DFT results

When Ba3TiSn2O9 [P-3m1] is calculated with r²SCAN, the electron Frohlich coupling is 1.89, the electron polaron binding is 133 meV, the electron polaron mass is 0.78 m_e, the hole Frohlich coupling is 3.33, the hole polaron binding is 239 meV and the hole polaron mass is 3.9 m_e.
We ran r²SCAN on CaPd5 [P6/mmm] and found that its width of hyperbolic range is 0.00 eV and its mean interband ε2 from 800 to 2500 nm is 39.